Calculated properties

- Ba4AgAuO6 (Cmcm), Ba on Au's site: r²SCAN with HSE06 band edges (remark: further charges may be stable) zero phonon line (electron capture at charge 0) 1.97 eV, relaxation energy (electron capture at charge 0) 0.46 eV, mean phonon energy (electron capture at charge 0) 35 meV, lower bound on the Huang Rhys factor (electron capture at charge 0) 13.3, emission peak if radiative (electron capture at charge 0) 1.51 eV
- amorphous Fe0.71P0.18Mo0.06B0.05 alloy: DFT-r2SCAN (remark: a learned potential made the glass) density 7.28 g/cm³
- Ta2WVC4 (Cmmm, orthorhombic): MACE-MPA-0 (machine-learned potential) volume 10.5 Å³/atom
- YRuO3 (Pnma): DFT-r2SCAN distance to the next valence band of its spin 0.00 eV
- W2N (P63/mmc, hexagonal): rev-vdW-DF2 volume 12.2 Å³/atom
- Y3Rh2Si3 (Cmcm, orthorhombic): DFT-r2SCAN bulk modulus 115 GPa
- KFeF4 (Cmcm, orthorhombic), element: Fe: r²SCAN+U+V (U and V by linear response) largest moment of an atom by r2SCAN+U+V 4.02 μB
- LiMg3Ga (Cmcm): DFT-r2SCAN volume 19.1 Å³/atom
- RbSnSbI6 (P312, trigonal): r²SCAN+rVV10 energy above hull 49 meV/atom, cohesive energy 2.44 eV/atom, density 4.32 g/cm³, formation energy with spin-orbit coupling -0.668 eV/atom
- La2Ir2Ga (Cmce), (131) surface: DFT-r2SCAN surface energy 0.96 J/m2
- Sr4AsNTe (Cmcm): r²SCAN+rVV10 electrons per atom (filled shells, As 4s) 1.8, band centre from the valence band top (filled shells, As 4s) -9.51 eV, electrons per atom (filled shells, As 4p) 4.9, band centre from the valence band top (filled shells, As 4p) -1.43 eV, electrons per atom (filled shells, N 2p) 4.9, band centre from the valence band top (filled shells, N 2p) -1.29 eV
- Mg2BeSe3 (Cc, monoclinic), on the lattice of Mg2BeS3: MACE-MPA-0 (machine-learned potential) lowest optical phonon at the zone centre (negative if imaginary) 44.31 cm⁻¹
- TlGe3SbTe5 (R3m, rhombohedral): Boltzmann equation in r²SCAN+rVV10 share of the lattice thermal conductivity that is tunnelling between modes at 300 K by the Boltzmann equation in r2SCAN 29.01 %, ratio of the best direction's lattice thermal conductivity to the worst's at 300 K by the Boltzmann equation in r2SCAN 2.01, lattice thermal conductivity in its worst direction at 300 K by the Boltzmann equation in r2SCAN 0.53 W/(m K), mean width of the phonons, as a share of their frequency, at 300 K by the Boltzmann equation in r2SCAN 3.83 %, mean lattice thermal conductivity in r2SCAN with dispersion forces at 300 K 0.881 W/(m K)
- K2InGaH4 (Amm2, orthorhombic): DFT-r2SCAN highest zone-centre vibration of the computed cell 1622 cm⁻¹, energy of mixing from KGaH2 and KInH2 in the Cmcm structure 4.828 meV/atom
- Ba5Sb2P (C2/c, monoclinic): DFT-HSE06 calculated least direct gap 0.34 eV
- Ga2(SO4)(TeO3)(OH)2 (P21/m): r²SCAN+rVV10 bulk over shear modulus 1.95, longitudinal sound speed 4.80 km/s, transverse sound speed 2.65 km/s, mean sound speed 2.95 km/s, Debye temperature 393 K, minimum lattice thermal conductivity 1.1 W/(m K)
- C6H7NO2S (Pc, monoclinic): DFT-HSE06 calculated band gap 4.92 eV
- Cu4Ti7S16 (R3m, rhombohedral), (10-14) surface, CuTi3S8-terminated, with 2 Cu beneath: DFT-r2SCAN work function 5.57 eV
- GeO2 (P42/mnm), S migration by the interstitial mechanism, rutile, charge 0: DFT-HSE06 migration barrier (along [0 0 1]) 0.88 eV
- HfSe2 (P63/mmc, hexagonal): r²SCAN+D3(BJ) formation energy -1.36 eV/atom
- K6CoS4 (P63mc, hexagonal): r²SCAN+rVV10 shifted to the HSE06 gap onset of direct absorption at 1 per μm 3.00 eV, calculated onset above band gap 0.09 eV, onset of direct absorption at 10 per μm 3.33 eV, direct absorption at 589 nm 0.00 per μm, efficiency of an ideal solar cell 0.5 μm thick by direct absorption 4.6 %
- Hg3ZnS4 (P-43m, cubic), H_i defect: DFT-HSE06 transition level above valence band (+1/0) 1.04 eV, transition level below conduction band (+1/0) 0.00 eV
- Ca2HgTe4O10Cl2 (P-1, triclinic): DFT-r2SCAN field gradient Vzz (Ca) 2.83 ×10²¹ V/m², field gradient's asymmetry (Ca) 0.53, quadrupole coupling size (Ca) 2.79 MHz, highest NQR line (Ca) 0.580 MHz, field gradient Vzz (Cl) 6.63 ×10²¹ V/m², field gradient's asymmetry (Cl) 0.36
- alpha-GaF3, (10-10) surface, 7.2 Å film: DFT-r2SCAN surface electron affinity 5.01 eV
- InMoSbO6 (P42nm, tetragonal): DFT-r2SCAN mean Bader charge (In) 2.04 e, mean Bader charge (Mo) 2.37 e, mean Bader charge (Sb) 3.04 e, mean Bader charge (O) -1.24 e
- Sr2AuGa3Sn4 (P-4m2): DFT-r2SCAN resistivity times mean free path along worst axis 98.5 ×10⁻¹⁶ Ω m²
- Cs2As3 (Fddd, orthorhombic), (101) surface: DFT-r2SCAN surface energy 0.13 J/m2
- La7Pt5In6Ge3 (P-6, hexagonal): DFT-r2SCAN electrons per atom (filled shells, Ge 4p) 2.9, band centre from the Fermi level (filled shells, Ge 4p) -2.39 eV
- ScInSe2 (R-3m, rhombohedral), conduction-band electrons: HSE06 with spin–orbit coupling Seebeck coefficient at 900 K (doping 1e+20 per cm³) -326 μV/K, Seebeck coefficient at 900 K (doping 1e+21 per cm³) -163 μV/K
- MgRh2B2 (I4/mmm), on the lattice of MgCo2B2: DFT-HSE06 calculated band gap 0.00 eV
- Al2(CN2)3 (R-3c, rhombohedral): DFT-r2SCAN mean on site force constant (Al) 241 N/m, mean on site force constant (C) 945 N/m, mean on site force constant (N) 568 N/m
- MgZnS2 (R3m): DFT-r2SCAN (remark: signs depend on the cell's orientation) Pockels coefficient (r22) -1.14 pm/V, Pockels coefficient (r33) 0.68 pm/V, Pockels coefficient (r13) -0.58 pm/V, Pockels coefficient (r51) -0.41 pm/V